Simulation summary

Within r2SCAN meta-GGA, Mg2HgCdS4 in I-42m (at 300 K) is found to have a median heat-carrier speed in the least thermally conductive direction of 1.5 km s⁻¹ and a κ-weighted median phonon lifetime for transport along the least conductive direction of 69 ps.
In0.125Ga0.875As/Al0.0625Ga0.9375As0.625P0.375 on GaAs(001) was studied in HSE06 + spin-orbit coupling, where its conduction band offset E_c(Al₀.₀₆₂₅Ga₀.₉₃₇₅As₀.₆₂₅P₀.₃₇₅) − E_c(In₀.₁₂₅Ga₀.₈₇₅As) equals 0.374 eV, its valence band offset E_v(In₀.₁₂₅Ga₀.₈₇₅As) − E_v(Al₀.₀₆₂₅Ga₀.₉₃₇₅As₀.₆₂₅P₀.₃₇₅) equals 0.206 eV, its theoretical bandgap of In₀.₁₂₅Ga₀.₈₇₅As equals 1.09 eV and its theoretical bandgap of Al₀.₀₆₂₅Ga₀.₉₃₇₅As₀.₆₂₅P₀.₃₇₅ equals 1.67 eV.
Within r2SCAN+rVV10, FrRaBi in Pnma, #62 is found to have a mean Bader basin volume V_Bader of Fr of 50.2 Å3, a mean Bader basin volume V_Bader of Ra of 39.7 Å3 and a mean Bader basin volume V_Bader of Bi of 68.6 Å3.
Within r2SCAN meta-GGA, the (21-34) surface of Y6VO12 in R-3 (ending in Y6VO12 over Y6VO12) is found to have a direction-averaged surface stress (tensile positive) of 0.3 N/m.
BaSrMnSe₃ in Pnma, #62 was studied in HSE06 hybrid DFT, where its optical dielectric constant equals 5.31, its refractive index n equals 2.30, its optical anisotropy Δn equals 0.015, its electronic zero-frequency reflectivity R(0) equals 0.156 and its electronic polarizability α_e equals 24.0 Å³ per formula unit.
La₃TiSb₅ in P6₃/mcm, #193 was studied in r2SCAN meta-GGA, where its electron–phonon mass-enhancement parameter λ equals 0.36, its proportion of the total e-ph coupling strength λ carried by the three lowest-lying branches equals 10 %, its superconducting T_c equals 0.00 K, its T_c^aniso equals 0.24 K, its γ (with electron-phonon mass enhancement) equals 10 mJ/(K² mol of formula units) and its density of states at the Fermi level for both spins equals 0.36 per eV per atom.
Pt₂Be₂In in I4/mmm, #139 was studied in r2SCAN meta-GGA, where its enthalpy of formation equals -0.34 eV/atom.
AlPaGeO₆ in P3̄1c, #163 was studied in HSE06 hybrid DFT, where its theoretical E_g^dir equals 4.72 eV, its theoretical energy gap including spin-orbit interaction equals 4.50 eV and its theoretical direct band gap with SOC equals 4.57 eV.
Within r2SCAN+rVV10, 1L-WTeS/1L-PdS₂ is found to have an adhesion energy of 16.6 meV/Å^2, an interlayer distance of 3.22 Å and an interfacial dipole shift of 0.0499 eV.
Within r2SCAN+rVV10 with HSE06 band edges, a thallium-site vacancy in thallium bismuth sulfide in R3̄m, #166 (in the growth that favours it most) is found to have a formation energy (charge +1, Fermi level at VBM) of 1.30 eV, a formation energy (charge 0, Fermi level at VBM) of 0.53 eV and a formation energy (charge -1, Fermi level at VBM) of 0.53 eV.
Within HSE06 hybrid DFT, scheelite-type sodium pertechnetate is found to have a theoretical bandgap energy of 4.21 eV.
Si on Al's site in Ag2AlBS4 in I-4 (in the growth that favours it most) was studied in r2SCAN with HSE06 band edges (remark: further charges may be stable), where its formation energy (charge +1, Fermi level at VBM) equals -0.48 eV and its formation energy (charge -1, Fermi level at VBM) equals 4.13 eV.